Simulation summary

At the PET-OMat, harmonic, at constant volume, on a structure that the potential relaxed and DFT didn't level, ZnCr2ZrSe6 (Pmc21) shows a harmonic vibrational heat capacity at T = 298 K using a machine-learning force field (MLFF) of 236 J/(mol K).
At the r2SCAN+rVV10 level, Cu2Ca3O4Br2 (I4/mmm, no. 139) shows a heat capacity at constant volume (50 K) of 51 J/(mol K), a heat capacity at constant volume (100 K) of 129 J/(mol K), a heat capacity at constant volume (200 K) of 206 J/(mol K), a heat capacity at constant volume (298 K) of 236 J/(mol K), a heat capacity at constant volume (600 K) of 264 J/(mol K) and a heat capacity at constant volume (1000 K) of 271 J/(mol K).
According to r2SCAN, SnAuLa (P63/mmc, no. 194) has an E_hull of 18 meV per atom, an energy of cohesion of 4.48 eV/atom, a Fermi-level density of states of 0.23 per eV per atom, a bare linear specific-heat coefficient γb of 1.62 mJ/(mol K²), a mass per unit volume of 9.35 g/cm^3 and a formation enthalpy with spin-orbit coupling of -0.952 eV/atom.
According to PBEsol+DMFT, SnPt2Rh (P4/mmm, no. 123) ([110] axis strained uniaxially by -1.2%) has an electronic heat capacity coefficient of 7.064 mJ/(mol K²).
At the r2SCAN+rVV10 level, ErSeI (Pmmn) shows a S_vib at 50 K of 26.4 J/(mol K), a S_vib at 100 K of 60.6 J/(mol K), a S_vib at 200 K of 106.2 J/(mol K), a S_vib at 298 K of 135.0 J/(mol K), a S_vib at 600 K of 186.6 J/(mol K) and a S_vib at 1000 K of 224.7 J/(mol K).
According to PBEsol+DMFT, Co2RuScC (P4/mmm, no. 123) (biaxial ε∥ = +2%, (001) plane) has an electronic heat capacity coefficient of 17.955 mJ/(mol K²).
In the lab, InCuS2 (tetragonal, I-42d) shows a density of 4.73 g/cm³. At the r2SCAN level, InCuS2 (P3m1, no. 156) shows an E_hull of 84 meV per atom, an energy of cohesion of 3.61 eV/atom, a Fermi-level density of states of 0.10 per eV per atom, a bare linear specific-heat coefficient γb of 0.96 mJ/(mol K²) and a mass per unit volume of 4.73 g/cm^3.
At the r2SCAN level, CoMgY (Cmcm, no. 63) shows an E_hull of 14 meV per atom, an energy of cohesion of 3.63 eV/atom, a Fermi-level density of states of 0.43 per eV per atom, a bare linear specific-heat coefficient γb of 3.06 mJ/(mol K²) and a mass per unit volume of 4.33 g/cm^3.
According to r2SCAN, NiMgGe (Pnma, no. 62) has an isobaric heat capacity at 300 K of 72.0 J/(mol K), a heat capacity per unit mass at 300 K of 0.463 J g⁻¹ K⁻¹ and an electronic heat capacity of 0.9 J/(mol K).
At the r2SCAN level, Zn2FeZr (Cmcm, no. 63) shows an E_hull of 180 meV per atom, an energy of cohesion of 3.43 eV/atom, a Fermi-level density of states of 0.67 per eV per atom, a bare linear specific-heat coefficient γb of 6.32 mJ/(mol K²) and a mass per unit volume of 7.33 g/cm^3.
At the r2SCAN level, Be13Pa (Fm-3c, no. 226) shows an E_hull of 0.0 meV per atom, an energy of cohesion of 4.12 eV/atom, a Fermi-level density of states of 0.30 per eV per atom, a bare linear specific-heat coefficient γb of 10.1 mJ/(mol K²), a mass per unit volume of 4.35 g/cm^3 and a formation enthalpy with spin-orbit coupling of -0.144 eV/atom.
At the PBEsol+DMFT level, GaCoRuTa (F-43m, no. 216) (biaxial ε∥ = -1%, (111) plane) shows an electronic heat capacity coefficient of 17.332 mJ/(mol K²).
According to r2SCAN, CoCeP (I41md, no. 109) has an E_hull of 104 meV per atom, an energy of cohesion of 5.10 eV/atom, a Fermi-level density of states of 0.89 per eV per atom, a bare linear specific-heat coefficient γb of 6.30 mJ/(mol K²) and a mass per unit volume of 7.30 g/cm^3.
Experimentally, GaSr2SbO6 (I4/m) has a density of 6.22 g/cm³ (tetragonal). At the r2SCAN level, tetragonal double perovskite GaSr2SbO6 shows a volume V at T = 300 K of 12.36 Å3/atom, a density at 300 K of 6.22 g/cm^3, a static-lattice bulk modulus of 169 GPa, a bulk modulus at 0 K of 164 GPa, a bulk modulus at 300 K of 160 GPa and an isobaric heat capacity at 300 K of 204 J/(mol K).
At the r2SCAN+rVV10 level, ZrSe2 (R-3m, no. 166) shows a heat capacity at constant volume (50 K) of 24.9 J/(mol K), a heat capacity at constant volume (100 K) of 51.6 J/(mol K), a heat capacity at constant volume (200 K) of 67.5 J/(mol K), a heat capacity at constant volume (298 K) of 71.4 J/(mol K), a heat capacity at constant volume (600 K) of 73.8 J/(mol K) and a heat capacity at constant volume (1000 K) of 74.4 J/(mol K).
At the r2SCAN level, Zn4Be3Si3O12S (P-43n) shows a heat capacity at constant volume (50 K) of 44 J/(mol K), a heat capacity at constant volume (100 K) of 136 J/(mol K), a heat capacity at constant volume (200 K) of 274 J/(mol K), a heat capacity at constant volume (298 K) of 368 J/(mol K), a heat capacity at constant volume (600 K) of 499 J/(mol K) and a heat capacity at constant volume (1000 K) of 543 J/(mol K).
At the PET-OMAD-S (machine-learned potential) level, SnAs (P63/mmc, no. 194) shows a S at 298.15 K of 87.04 J/(mol K).
At the PBEsol+DMFT level, Hf2Mo (Cmcm) (-1% uniaxial strain along [010]) shows an electronic heat capacity coefficient of 8.184 mJ/(mol K²).
According to PBEsol+DMFT, CoFe3Ta2 (P63/mmc, no. 194) has an electronic heat capacity coefficient of 36.168 mJ/(mol K²).
At the PBEsol+DMFT level, Sn4AuPd2 (C2/m, no. 12) shows an electronic heat capacity coefficient of 5.439 mJ/(mol K²).
According to r2SCAN, Sn4Ir3NiBa2 (P-4m2, no. 115) has an E_hull of 55 meV per atom, an energy of cohesion of 4.75 eV/atom, a Fermi-level density of states of 0.74 per eV per atom, a bare linear specific-heat coefficient γb of 17.3 mJ/(mol K²), a mass per unit volume of 9.91 g/cm^3 and a formation enthalpy with spin-orbit coupling of -0.428 eV/atom.
At the r2SCAN level, NiCoFe6 (R-3m, no. 166) shows an E_hull of 12 meV per atom, an energy of cohesion of 4.76 eV/atom, a Fermi-level density of states of 0.25 per eV per atom, a bare linear specific-heat coefficient γb of 4.72 mJ/(mol K²) and a mass per unit volume of 8.17 g/cm^3.
At the r2SCAN level, Fe2As (P4/nmm, no. 129) shows a S_vib at 50 K of 8.1 J/(mol K), a S_vib at 100 K of 30.6 J/(mol K), a S_vib at 200 K of 70.2 J/(mol K), a S_vib at 298 K of 97.2 J/(mol K), a S_vib at 600 K of 147.9 J/(mol K) and a S_vib at 1000 K of 185.7 J/(mol K).
According to r2SCAN+rVV10, C6ON2S4F (Cmc21, no. 36) has a S_vib at 50 K of 29 J/(mol K), a S_vib at 100 K of 76 J/(mol K), a S_vib at 200 K of 158 J/(mol K), a S_vib at 298 K of 230 J/(mol K), a S_vib at 600 K of 400 J/(mol K) and a S_vib at 1000 K of 556 J/(mol K).